DFT results

formula	space group	functional	calculated least direct gap by G0W0, before the exciton [eV]
Ba3WO6	Fm-3m	G₀W₀@r2SCAN	4.53